Computed values

| crystal | symmetry | functional | average QTAIM charge of Ag [e] | average QTAIM charge of Pt [e] | average QTAIM charge of Se [e] |
|---|---|---|---|---|---|
| Ag2Pt3Se8 | C2/m | r2SCAN meta-GGA | 0.38 | 0.18 | -0.16 |